Calculated properties

DFT-r2SCAN gives Ta3Rh5 in Cmmm a cell volume per atom of 15.3 Å³ per atom.